Calculated properties

AM05 run on CaMg3Zn [I4mm] finished: volume = 24.6 Å³/atom
GLLB-SC run on hexagonal cadmium telluride, biaxially strained by +1.6% in the (10-10) plane finished: hole mass (harmonic mean over directions) = 0.230 m_e [expt.: unstrained CdTe (zincblende, F-43m): hole mass = 0.75 m_e (300 K)]
r2SCAN+U run on manganese(II) nitrate (Mn(NO3)2) [Pa-3] finished: mean phonon frequency (Mn) = 160 cm-1, mean phonon frequency (N) = 947 cm-1, mean phonon frequency (O) = 483 cm-1
r²SCAN run on TbMn2Ge2 [I4/mmm] finished: volume = 18.1 Å³/atom
r2SCAN+U run on ZrW4O12 [I4/mmm] finished: magnetic moment = 0.00 μB/atom
r²SCAN run on Zr2VAgN [P4/mmm] finished: field gradient Vzz (Zr) = -12.2 ×10²¹ V/m², field gradient's asymmetry (Zr) = 0.15, quadrupole coupling size (Zr) = 52.1 MHz, highest NQR line (Zr) = 15.6 MHz, field gradient Vzz (V) = -10.6 ×10²¹ V/m², field gradient's asymmetry (V) = 0.00
HSE run on cubic boron nitride, oxygen at the nitrogen position (O_N) finished: transition level above valence band (+1/-1) = 5.41 eV, transition level below conduction band (+1/-1) = 0.38 eV
r2SCAN with hybrid band edges run on 4H-SiC with an a-Si2Ta2O9 overlayer (remark: a learned potential made the glass) finished: hole barrier = 2.58 eV
r²SCAN run on Ta3SiC [Cmcm], (130) surface finished: work function = 4.29 eV
r²SCAN run on SrZrGe2O7 [C2] finished: energy above hull = 12 meV/atom, cohesive energy = 5.86 eV/atom, density = 4.72 g/cm³
r²SCAN run on Ca6Au2N3Cl [P-3m1] finished: electrons per atom (filled shells, Au 5d) = 9.9, band centre from the valence band top (filled shells, Au 5d) = -3.22 eV, electrons per atom (filled shells, N 2p) = 4.9, band centre from the valence band top (filled shells, N 2p) = -0.39 eV, electrons per atom (filled shells, Cl 3p) = 5.8, band centre from the valence band top (filled shells, Cl 3p) = -4.69 eV
r²SCAN run on PbCu7Mn4AlGe3Se16 [P1] finished: shear modulus = 18 GPa, Young's modulus = 49 GPa